Formula  Space group  System  Functional  Remark  Result  experiment
Ca3PtZn2  Pnma, no. 62  -  r²SCAN  -  ρλ along the worst axis 35.6 ×10⁻¹⁶ Ω m²  -
Rb2Mo9S11  R-3c, no. 167  -  r²SCAN  -  interband contribution to ε2 at 3 eV 11; interband contribution to ε2 at 5 eV 8.4  -
AcAg2O4  C2/c, no. 15  -  r²SCAN  -  energy above the convex hull 0.0 meV per atom; atomisation energy per atom 4.43 eV/atom; volumetric mass density 8.27 g/cm^3; formation enthalpy with spin-orbit coupling -1.487 eV/atom  -
Heusler Pd2MnGe  Fm-3m  -  r²SCAN  -  magnetic moment per atom 1.08 Bohr magnetons per atom  saturation moment per atom = 0.8 μB (L21, spontaneous magnetisation at 4.2 or 5 K)
KLaZr2O6  P4/mmm  -  GGA-PBEsol  -  compression modulus 167 GPa  -
Fm-3m PbS(100) on Cmcm BaZnOS(010)  -  -  r2SCAN+rVV10  -  work of separation 0.386 J m⁻²; shortest distance across the interface 2.91 Å; dipole-induced potential shift at the interface -0.506 eV  -
Na2Zn2GeSn  P-6m2, no. 187  -  HSE  -  compression modulus 37 GPa  -
Mg2SnHg2Se5  R3m, no. 160  -  HSE  doubtful: it includes the strain energy of another functional's geometry  enthalpy of formation -0.66 eV/atom  -
TbCu4In  F-43m  -  r²SCAN  -  average volume per atom 15.4 Å³/atom  -
garnet-type Mn3Fe2Ge3O12  -  -  r2SCAN+U  -  energy above the convex hull 16 meV per atom; volumetric mass density 5.14 g/cm^3  -
HfTiBiAs  P-6m2, no. 187  -  r²SCAN  -  bismuth 6p occupation number per atom 3.6; bismuth 6p band centre (filled states only, Fermi level at zero) -2.94 eV; arsenic 4s occupation number per atom 1.5; arsenic 4s band centre (filled states only, Fermi level at zero) -12.07 eV; arsenic 4p occupation number per atom 3.8; arsenic 4p band centre (filled states only, Fermi level at zero) -4.17 eV  -
SnO  Pmn21  (010) surface, ending in Sn over O, from the bulk band edges  r2SCAN+rVV10  -  conduction band minimum below the vacuum level 3.44 eV  SnO (P4/nmm): surface electron affinity = 3.8 eV (printed film about 4 nm thick, UPS)
La4Au3O4Cl  Amm2, no. 38  -  r²SCAN  -  lanthanum 5d occupation number per atom 1.3; normalized first moment of the occupied La 5d projected density of states about the VBM -3.44 eV; lanthanum 4f occupation number per atom 0.2; normalized first moment of the occupied La 4f projected density of states about the VBM -2.70 eV; gold 5d occupation number per atom 9.7; normalized first moment of the occupied Au 5d projected density of states about the VBM -3.04 eV  -
ZrZn  Pm-3m, no. 221  conduction-band electrons  r2SCAN+SOC  The undoped crystal's own electrons and holes change the coefficient by 10 μV/K or more up to 10²⁰ per cm³ at 300 K, up to 10²¹ at 600 K and up to 10²¹ at 900 K, and the second set's often at heavier doping and lower temperature too. Those values, of which some even have their sign reversed, hang on the overlap, and on giving electrons and holes the same relaxation time. HSE06 gives these bands no gap  maximum PF/τ at 300 K 15 ×10¹⁰ W/(m K² s); maximum PF/τ at 600 K 26 ×10¹⁰ W/(m K² s); maximum PF/τ at 900 K 21 ×10¹⁰ W/(m K² s)  -
CdSnF6  R-3, no. 148  Cd monovacancy (V_{Cd})  r2SCAN with HSE06 band edges  further charges may be stable  charge-state transition level (1-/2-) referenced to the VBM 3.56 eV; charge-state transition level (1-/2-) under the CBM 2.69 eV  -
Mg2ScPN4  Pmn2_1, no. 31  -  r²SCAN  -  C11 266 GPa; C12 131 GPa; C13 123 GPa; C22 244 GPa; C23 92.1 GPa; C33 207 GPa  -
CuPN2  I-42d  -  r²SCAN  -  one-dimensional rms displacement of Cu atoms at 0 K 0.047 Å; one-dimensional rms displacement of P atoms at 0 K 0.037 Å; one-dimensional rms displacement of N atoms at 0 K 0.049 Å  -
B5N2P2As  I-4m2, no. 119  P = 7.5 GPa  r²SCAN  -  lowest optical phonon frequency at Γ (imaginary shown as negative) 177.7 cm⁻¹  -
BaAuP  I-4m2, no. 119  -  r2SCAN+SOC  doubtful: it includes the strain energy of another functional's geometry  enthalpy of formation -0.97 eV/atom  -
CsRb2CdBr5  I4/mcm, no. 140  -  r2SCAN+rVV10  -  bromine 4p occupation number per atom 5.7; normalized first moment of the occupied Br 4p projected density of states about the VBM -1.40 eV  -
Lu3GaC  Pm-3m, no. 221  -  HSE  -  lowest optical phonon frequency at Γ (imaginary shown as negative) 81.95 cm⁻¹  -
HfZrPd2Ge2  Pmn21  -  GAM  -  enthalpy of formation -0.78 eV/atom  -
NiAs-type niobium monosulfide  -  -2.25% [11-20] uniaxial strain, lateral dimensions fixed  rMGGAC  -  average DOS within approximately ±0.2 eV of the Fermi level 0.633 states/eV per atom; Fermi-surface average of vF 5.711 10⁵ m/s  -
C8H24Cl2AgN4O8  P-1  -  r2SCAN+D3(BJ)  -  average volume per atom 8.9 Å³/atom  -